crystal, symmetry, theory, result
K2MoO3(C2O4)·H2O, "P2_1/c, #14", r2SCAN+U+rVV10, K 3p orbital occupancy per atom 6.0; normalized first moment of the occupied K 3p projected density of states about the VBM -10.82 eV; Mo 4d orbital occupancy per atom 3.4; normalized first moment of the occupied Mo 4d projected density of states about the VBM -3.82 eV; H 1s orbital occupancy per atom 0.4; normalized first moment of the occupied H 1s projected density of states about the VBM -6.37 eV
AlMn2, "Cmcm, #63", DFT-r2SCAN, Mn 3d orbital occupancy per atom 5.7; Mn 3d-band center vs. EF (occupied states) -2.88 eV; Al 3p orbital occupancy per atom 2.7; Al 3p-band center vs. EF (occupied states) -3.41 eV
AlCuMn2, "P4mm, #99", DFT-r2SCAN, Mn 3d orbital occupancy per atom 5.7; Mn 3d-band center vs. EF (occupied states) -3.13 eV; Cu 3d orbital occupancy per atom 9.7; Cu 3d-band center vs. EF (occupied states) -3.74 eV; Al 3p orbital occupancy per atom 2.7; Al 3p-band center vs. EF (occupied states) -3.92 eV
YMgSn3, Pbcm, DFT-r2SCAN, Y 4d orbital occupancy per atom 2.3; Y 4d-band center vs. EF (occupied states) -2.12 eV; Sn 5s orbital occupancy per atom 1.5; Sn 5s-band center vs. EF (occupied states) -7.16 eV; Sn 5p orbital occupancy per atom 2.9; Sn 5p-band center vs. EF (occupied states) -2.54 eV
Ba2Sr3Ga5Sn, P-6m2, DFT-r2SCAN, Ba 5p orbital occupancy per atom 5.9; Ba 5p-band center vs. EF (occupied states) -14.32 eV; Ga 4s orbital occupancy per atom 1.2; Ga 4s-band center vs. EF (occupied states) -5.96 eV; Ga 4p orbital occupancy per atom 2.6; Ga 4p-band center vs. EF (occupied states) -2.44 eV
Ag3Ba2GeIn4, "P-4m2, #115", DFT-r2SCAN, In 5p orbital occupancy per atom 2.4; In 5p-band center vs. EF (occupied states) -2.32 eV; Ge 4s orbital occupancy per atom 1.5; Ge 4s-band center vs. EF (occupied states) -8.18 eV; Ge 4p orbital occupancy per atom 3.0; Ge 4p-band center vs. EF (occupied states) -2.81 eV
wolframite-type GaO4Ta, -, DFT-r2SCAN, Ga 4s orbital occupancy per atom 0.5; normalized first moment of the occupied Ga 4s projected density of states about the VBM -5.87 eV; Ga 4p orbital occupancy per atom 0.7; normalized first moment of the occupied Ga 4p projected density of states about the VBM -3.85 eV; Ta 5d orbital occupancy per atom 2.3; normalized first moment of the occupied Ta 5d projected density of states about the VBM -3.55 eV
AgAuCu2, "Fm-3m, #225", DFT-r2SCAN, Cu 3d orbital occupancy per atom 9.8; Cu 3d-band center vs. EF (occupied states) -2.52 eV; Ag 4d orbital occupancy per atom 9.9; Ag 4d-band center vs. EF (occupied states) -5.06 eV; Au 5d orbital occupancy per atom 9.8; Au 5d-band center vs. EF (occupied states) -4.86 eV
InLa3, "P6_3/mmc, #194", DFT-r2SCAN, In 5p orbital occupancy per atom 2.1; In 5p-band center vs. EF (occupied states) -1.37 eV
Ba3CuPd, "P2_1/m, #11", DFT-r2SCAN, Ba 5p orbital occupancy per atom 6.0; Ba 5p-band center vs. EF (occupied states) -14.37 eV; Pd 4d orbital occupancy per atom 9.7; Pd 4d-band center vs. EF (occupied states) -2.74 eV; Cu 3d orbital occupancy per atom 9.9; Cu 3d-band center vs. EF (occupied states) -2.86 eV
Cs2CuAuBr2Cl4, I4/mmm, r2SCAN+rVV10, Cs 5p orbital occupancy per atom 6.0; normalized first moment of the occupied Cs 5p projected density of states about the VBM -7.25 eV; Cu 3d orbital occupancy per atom 9.6; normalized first moment of the occupied Cu 3d projected density of states about the VBM -1.50 eV; Au 5d orbital occupancy per atom 9.2; normalized first moment of the occupied Au 5d projected density of states about the VBM -4.18 eV
Ba2Ge4Pt3Rh, "P-4m2, #115", DFT-r2SCAN, Ba 5p orbital occupancy per atom 6.0; Ba 5p-band center vs. EF (occupied states) -13.16 eV; Rh 4d orbital occupancy per atom 8.5; Rh 4d-band center vs. EF (occupied states) -2.47 eV; Pt 5d orbital occupancy per atom 9.0; Pt 5d-band center vs. EF (occupied states) -3.59 eV
I8Na2Pa, "C2/m, #12", r2SCAN+rVV10, Pa 6d orbital occupancy per atom 2.8; Pa 5f orbital occupancy per atom 1.7; Pa 5f-band center vs. EF (occupied states) -2.12 eV; I 5p orbital occupancy per atom 5.2; I 5p-band center vs. EF (occupied states) -2.50 eV
C7H7BrO2, "P2_1, #4", r2SCAN+rVV10, C 2p orbital occupancy per atom 2.7; normalized first moment of the occupied C 2p projected density of states about the VBM -4.73 eV; H 1s orbital occupancy per atom 0.7; normalized first moment of the occupied H 1s projected density of states about the VBM -5.18 eV; O 2p orbital occupancy per atom 4.5; normalized first moment of the occupied O 2p projected density of states about the VBM -4.03 eV
Al4InSc5, "P4/mmm, #123", DFT-r2SCAN, Sc 3d orbital occupancy per atom 2.0; Sc 3d-band center vs. EF (occupied states) -1.88 eV; In 5s orbital occupancy per atom 1.2; In 5s-band center vs. EF (occupied states) -6.23 eV; In 5p orbital occupancy per atom 2.4; In 5p-band center vs. EF (occupied states) -2.82 eV
Ba2Cu2LaO7Tl, "Pmm2, #25", r2SCAN+U, Tl 6s orbital occupancy per atom 1.0; normalized first moment of the occupied Tl 6s projected density of states about the VBM -5.04 eV; Tl 6p orbital occupancy per atom 0.8; normalized first moment of the occupied Tl 6p projected density of states about the VBM -2.18 eV; Ba 5p orbital occupancy per atom 5.9; normalized first moment of the occupied Ba 5p projected density of states about the VBM -10.54 eV
Na3CeCr2Se6, C2/m, DFT-r2SCAN, Ce 5d orbital occupancy per atom 1.8; Cr 3d orbital occupancy per atom 4.6; Cr 3d-band center vs. EF (occupied states) -2.98 eV; Se 4p orbital occupancy per atom 4.8
K3PuS8Y3, "R-3m, #166", r2SCAN+rVV10, S 3p orbital occupancy per atom 4.8; normalized first moment of the occupied S 3p projected density of states about the VBM -1.78 eV
CaO8SnV2, "C2/m, #12", DFT-r2SCAN, O 2p orbital occupancy per atom 4.9; normalized first moment of the occupied O 2p projected density of states about the VBM -1.98 eV
CoSc4, "I4_1/amd, #141", DFT-r2SCAN, Sc 3d orbital occupancy per atom 1.9; Sc 3d-band center vs. EF (occupied states) -1.31 eV; Co 3d orbital occupancy per atom 8.0; Co 3d-band center vs. EF (occupied states) -2.05 eV
AgK2TaTe4, "Fddd, #70", r2SCAN+rVV10, Te 5s orbital occupancy per atom 1.8; normalized first moment of the occupied Te 5s projected density of states about the VBM -10.54 eV; Te 5p orbital occupancy per atom 4.6; normalized first moment of the occupied Te 5p projected density of states about the VBM -1.95 eV
LaRhZn, "P-62m, #189", DFT-r2SCAN, Zn 3d orbital occupancy per atom 10; Zn 3d-band center vs. EF (occupied states) -7.22 eV
BLi3S3, "Pnma, #62", DFT-r2SCAN, B 2p orbital occupancy per atom 2.3; S 3p orbital occupancy per atom 4.9; normalized first moment of the occupied S 3p projected density of states about the VBM -1.88 eV
AuLiPbSe2, "P2/c, #13", r2SCAN+rVV10, Pb 6s orbital occupancy per atom 2.0; normalized first moment of the occupied Pb 6s projected density of states about the VBM -7.70 eV; Pb 6p orbital occupancy per atom 1.6; Au 5d orbital occupancy per atom 9.6; normalized first moment of the occupied Au 5d projected density of states about the VBM -4.00 eV; Se 4p orbital occupancy per atom 4.7
Co2SiV, "P4/mmm, #123", DFT-r2SCAN, Co 3d orbital occupancy per atom 8.0; Co 3d-band center vs. EF (occupied states) -2.53 eV; V 3d orbital occupancy per atom 3.9; V 3d-band center vs. EF (occupied states) -2.08 eV; Si 3p orbital occupancy per atom 3.0; Si 3p-band center vs. EF (occupied states) -5.98 eV
Al4LaRuSi2, "P4/mmm, #123", DFT-r2SCAN, Al 3p orbital occupancy per atom 1.9; Al 3p-band center vs. EF (occupied states) -3.99 eV; Si 3p orbital occupancy per atom 2.9; Si 3p-band center vs. EF (occupied states) -3.75 eV
Cs2F12Mg3Sc, "R-3m, #166", DFT-r2SCAN, Cs 5p orbital occupancy per atom 6.0; Cs 5p-band center vs. EF (occupied states) -4.44 eV; Sc 3d orbital occupancy per atom 1.0; Sc 3d-band center vs. EF (occupied states) -2.07 eV; F 2p orbital occupancy per atom 5.7; F 2p-band center vs. EF (occupied states) -1.29 eV
Ag5Au6Mg, "Cmmm, #65", DFT-r2SCAN, Ag 4d orbital occupancy per atom 9.9; Ag 4d-band center vs. EF (occupied states) -4.73 eV; Au 5d orbital occupancy per atom 9.8; Au 5d-band center vs. EF (occupied states) -4.50 eV
CdNa2PuSb2, "Pmc2_1, #26", r2SCAN+rVV10, Pu 6d orbital occupancy per atom 2.2; Pu 5f orbital occupancy per atom 5.7; Pu 5f-band center vs. EF (occupied states) -0.66 eV; Cd 4d orbital occupancy per atom 10; Cd 4d-band center vs. EF (occupied states) -9.83 eV; Sb 5s orbital occupancy per atom 1.6
Pd2TiIn, P63/mmc, DFT-r2SCAN, Pd 4d orbital occupancy per atom 9.2; Pd 4d-band center vs. EF (occupied states) -3.73 eV; Ti 3d orbital occupancy per atom 2.7; Ti 3d-band center vs. EF (occupied states) -2.23 eV; In 5s orbital occupancy per atom 1.2; In 5s-band center vs. EF (occupied states) -6.19 eV
AgFr5O2Po, "P4/mmm, #123", r2SCAN+rVV10, Ag 4d orbital occupancy per atom 9.6; normalized first moment of the occupied Ag 4d projected density of states about the VBM -3.79 eV; Po 6p orbital occupancy per atom 5.2; normalized first moment of the occupied Po 6p projected density of states about the VBM -1.06 eV; O 2p orbital occupancy per atom 5.3; normalized first moment of the occupied O 2p projected density of states about the VBM -1.38 eV
In9Ni4Tb11, "Cmmm, #65", DFT-r2SCAN, Tb 5d orbital occupancy per atom 2.2; Tb 5d-band center vs. EF (occupied states) -2.06 eV; Ni 3d orbital occupancy per atom 8.9; Ni 3d-band center vs. EF (occupied states) -1.94 eV; In 5s orbital occupancy per atom 1.1; In 5s-band center vs. EF (occupied states) -5.89 eV